Calculated properties

Compound  Space group  Case  Method  Result
Ca2OSb2Sr2  I4/mmm, No. 139  -  r2SCAN+rVV10  bulk modulus 51 GPa
Cs3Au  C2/m  (001) surface  RPBE  adsorption energy of H by RPBE 0.14 eV
CsIn2PuCl6  P1  -  r2SCAN+rVV10  sizes of spin moments (with spin-orbit coupling, Pu) 4.55 μB; net spin moment (with spin-orbit coupling) 4.86 μB per formula unit
RbCmCl4  P-1, No. 2  -  r2SCAN+rVV10  distance to the next valence band of its spin 0.00 eV
CuP2YZn  P3m1, No. 156  -  DFT (r2SCAN)  energy above hull 0.0 meV/atom; cohesive energy 4.17 eV/atom; density 5.25 g/cm³
PtCu2  C2/m  -  SevenNet-0 (machine-learned potential)  lowest optical phonon at the zone centre (negative if imaginary) 81.06 cm⁻¹
ordered In0.25Ga0.75P0.75As0.25  Cm, No. 8  -  PET-OMAD-S (machine-learned potential)  energy of formation -0.32 eV per atom
O6SbTaTi  P-1, No. 2  -  DFT (r2SCAN)  electron Frohlich coupling 4.56; electron polaron binding 380 meV; hole Frohlich coupling 2.77; hole polaron binding 227 meV; mean longitudinal polar phonon 78 meV
CuAu-ordered InGaP2  P-4m2  +1% uniaxial strain along [001]  GFN1-xTB (tight binding)  volume 24.1 Å³ per atom
Ca2Fe2Ni15  R-3m  -  DFT (r2SCAN)  states at the Fermi level 0.86 per eV per atom
D022-Al3Mg  -  -  DFT (r2SCAN)  electrons per atom (filled shells, Al 3p) 2.3; band centre from the Fermi level (filled shells, Al 3p) -3.82 eV
Te3Y4  I-43d, No. 220  -  r2SCAN+rVV10  plasmonic quality −ε1/ε2 at 633 nm 0.34; sunlight absorbed by an opaque piece 43 %; daylight through a 10 nm film 39 %; mean interband ε2 from 800 to 2500 nm 52
Al4Fe9Ti3  P4/mmm, No. 123  (102) slab  DFT (r2SCAN)  surface energy 2.17 J/m²
paraelectric antimony sulfoiodide  -  -  optB88-vdW  elastic constant C33 29.3 GPa; elastic constant C44 18.7 GPa
neodymium gallium borate  R32, No. 155  at 600 K  DFT (r2SCAN)  median free path (heat carriers) 5.0 nm; median speed (heat carriers) 2.7 km/s; median lifetime (heat carriers) 1.7 ps
Al3Ca8Fe5O20  P1, No. 1  -  r2SCAN+U  elastic constant (C44) 74.9 GPa; elastic constant (C55) 66.0 GPa; elastic constant (C66) 84.1 GPa; elastic constant (C14) 23.2 GPa; elastic constant (C15) 0.3 GPa; elastic constant (C16) 0.7 GPa